According to r²SCAN, PdPtCuAl [#47] has an electrons per atom (filled shells, Al 3p) of 2.1 and a band centre from the Fermi level (filled shells, Al 3p) of -4.75 eV.
According to r²SCAN, Pu3PN3 [#148] has an electrons per atom (filled shells, N 2p) of 3.7 and a band centre from the valence band top (filled shells, N 2p) of -3.07 eV.
At the r²SCAN level, Sc2TaRu3 [#65] shows an electrons per atom (filled shells, Sc 3d) of 1.8, a band centre from the Fermi level (filled shells, Sc 3d) of -2.04 eV, an electrons per atom (filled shells, Ta 5d) of 3.7, a band centre from the Fermi level (filled shells, Ta 5d) of -2.95 eV, an electrons per atom (filled shells, Ru 4d) of 7.4 and a band centre from the Fermi level (filled shells, Ru 4d) of -2.25 eV.
According to r2SCAN+U, AgCuPO4 [I-4] has an electrons per atom (filled shells, O 2p) of 5.1 and a band centre from the valence band top (filled shells, O 2p) of -4.03 eV.